DFT results

At the r2SCAN level, TlGaF4 (space group C2/c) shows an electron mass (at 8° from the normal to the bc plane) of 0.51 m_e, an electron mass (along b) of 0.55 m_e and an electron mass (at 8° from c) of 0.58 m_e.
According to r2SCAN, rhombohedral AgBiSe2 (space group R-3m) has an electron mass (in the ab plane) of 0.14 m_e and an electron mass (along c) of 0.58 m_e.
At the r2SCAN level, Rb2NaHgF6 (space group I4/m) shows an electron mass (in the ab plane) of 3.1 m_e and an electron mass (along c) of 4.2 m_e.
According to r2SCAN, Sr2CoPN (space group P21/m) has an electron mass (along b) of 1.9 m_e, an electron mass (at 6° from the normal to the bc plane) of 3.7 m_e and an electron mass (at 6° from c) of 8.2 m_e.
At the r2SCAN level, Ba2CaF8 (space group Cm) shows an electron mass (at 11° from [10−1]) of 3.6 m_e and an electron mass (at 19° from [101]) of 37 m_e.
According to r2SCAN+rVV10, C13H10FNO4S (space group Pc) has an electron mass (along b) of 2.7 m_e, an electron mass (at 17° from a) of 7.6 m_e and an electron mass (at 17° from the normal to the ab plane) of 9.3 m_e.
According to r2SCAN+rVV10, BiAtCl2 (space group C2/m) has an electron mass (at 11° from the normal to the bc plane) of 0.39 m_e, an electron mass (along b) of 0.46 m_e and an electron mass (at 11° from c) of 1.5 m_e.
At the r2SCAN level, Eu3SbO7 (space group Cmcm) shows an electron mass (along a) of 7.0 m_e and an electron mass (along c) of 23 m_e.
At the r2SCAN level, Na8Cu5O10 (space group Cm) shows an electron mass (along b) of 0.58 m_e, an electron mass (at 3° from c) of 2.3 m_e and an electron mass (at 3° from the normal to the bc plane) of 12 m_e.
At the r2SCAN level, Sr2Pb2GdCu3O8 (space group P4/mmm) shows an electron mass (in the ab plane) of 0.69 m_e and an electron mass (along c) of 2.8 m_e.
At the r2SCAN+rVV10 level, Ba(OH)I (barium hydroxide iodide) (space group Pnma) shows an electron mass (along b) of 0.34 m_e, an electron mass (along c) of 0.88 m_e and an electron mass (along a) of 1.1 m_e.
According to r2SCAN, alpha-silver(II) fluoride has an electron mass (along b) of 0.92 m_e, an electron mass (along a) of 9.2 m_e and an electron mass (along c) of 10 m_e.